Q: What does DFT-r2SCAN give for Ba3SrRu2O9 (barium strontium ruthenium oxide) (space group C2/c)?
A: The conventional cell volume (60 atoms) is 933.0 Å³.

Task: estimate the DFT-r2SCAN result for ScBC (space group P63/mmc).
Answer: conventional cell volume (6 atoms) 53.58 Å³ and volume per atom 8.930 Å³